Within r²SCAN, BiCuO<sub>3</sub> in Pnma is found to have an unsigned quadrupole coupling constant (QCC) of Cu of 50.6 MHz and a frequency of the uppermost Cu NQR line of 26.6 MHz. Within r2SCAN+rVV10, ZrAl<sub>2</sub>Ge in I4/mmm is found to have a plasma frequency ω<sub>p</sub> along a of 4.17 eV, a b-axis plasma frequency of 4.17 eV, an unscreened plasma frequency along c of 5.18 eV and a highest Drude plasma frequency along any direction of 5.18 eV. SrSeO<sub>4</sub> in I4<sub>1</sub>/amd was studied in PET-OMAD-S (machine-learned potential), where its average lattice thermal conductivity at 300 K equals 4.250 W/(m K), its in-plane (⊥ c) lattice thermal conductivity at 300 K equals 2.925 W/(m K), its lattice contribution to the c-axis thermal conductivity at 300 K equals 6.901 W/(m K) and its isotopically pure lattice thermal conductivity κ<sub>pure</sub> at 300 K, averaged over x, y and z equals 4.284 W/(m K). Within r2SCAN+U+rVV10 shifted to the HSE06 gap, CoSb<sub>2</sub>S<sub>2</sub>O<sub>4</sub>F<sub>12</sub> in P-1 is found to have a long-wavelength limit of the optical refractive index n<sub>∞</sub> of 1.55, an optical dielectric constant of 2.41, an index of refraction n for 589 nm light of 1.57, a Δn(λ → ∞) of 0.139, an optical birefringence at 589 nm of 0.150 and an Abbe no. of 39. Within r2SCAN+rVV10 with HSE06 band edges, hexagonal CdS (10-10) on top of cubic PbSe (100) is found to have a valence band step from the substrate to the film of -1.57 eV. V<sub>5</sub>P<sub>6</sub>O<sub>24</sub>Te in P1 was studied in r2SCAN+U, where its spin contribution to the total magnetic moment with SOC equals 3.00 μB per formula unit. Rb3NaAu2P2 in Pm was studied in r2SCAN+rVV10, where its calculated lowest direct bandgap including spin-orbit interaction equals 1.01 eV. Hf<sub>3</sub>Zr<sub>3</sub>MnSn<sub>2</sub> in P-62m was studied in r²SCAN, where its electric field gradient V<sub>zz</sub> at Hf equals 14.6 ×10²¹ V/m², its η<sub>Q</sub>(Hf) equals 0.04, its unsigned quadrupole coupling constant (QCC) of Hf equals 1188 MHz, its frequency of the uppermost Hf NQR line equals 255 MHz, its electric field gradient V<sub>zz</sub> at Zr equals -1.90 ×10²¹ V/m² and its η<sub>Q</sub>(Zr) equals 0.72.